TiGeTe4 in Cmc2_1 | r2SCAN+rVV10 and r2SCAN | effective e33 along the optimum direction 0.34 C m⁻² | maximum longitudinal piezoelectric coefficient d33* 8.5 pC/N | max. shear d coefficient 13.4 pC/N | unsigned hydrostatic piezo coefficient dh 7.2 pC/N | largest longitudinal open-circuit electric field per unit uniaxial stress 58.7 mV m/N | largest electromechanical coupling k_t² 1.7 %
a-Ge24As37Se39 (at.%) | r2SCAN+rVV10 (remark: a learned potential made the glass; this method failed its lab check; its conductivities tend to be low) | thermal conductivity at 100 K from Allen-Feldman theory 0.149 W m-1 K-1 | thermal conductivity at 150 K from Allen-Feldman theory 0.160 W m-1 K-1 | thermal conductivity at 200 K from Allen-Feldman theory 0.165 W m-1 K-1 | thermal conductivity at 250 K from Allen-Feldman theory 0.167 W m-1 K-1 | thermal conductivity at 400 K from Allen-Feldman theory 0.170 W m-1 K-1 | thermal conductivity at 500 K from Allen-Feldman theory 0.170 W m-1 K-1
Sn2GaZn in P4/mmm | DFT-r2SCAN | bare conduction-electron plasma energy Ep 10.60 eV | minimum Drude plasma frequency over polarization directions 10.04 eV | lowest bulk plasmon energy 13.37 eV | −ε1/ε2 at 633 nm 2.3 | αs (opaque sample) 11 % | visible light transmittance of a 10 nm film 10 %
RbYMnSe3 in Cmcm | r2SCAN+rVV10 | barycentre of the filled part of the Se 4p band referenced to the valence band edge Ev -1.99 eV